- orthorhombic tricopper germanide: PBEsol cell volume 97.99 Å³, number of formula units Z 2
- BCNb2W [Cmcm]: r²SCAN cell volume 250.4 Å³, number of atoms in the cell 20
- Mg2S3TeZn2 [R3m]: SevenNet-l3i5 (machine-learned potential) cell volume (hexagonal axes) 575.3 Å³, number of formula units Z 3
- NiPd5 [P4/mmm]: OFR2 cell volume 84.04 Å³, number of formula units Z 1, volume per atom 14.01 Å³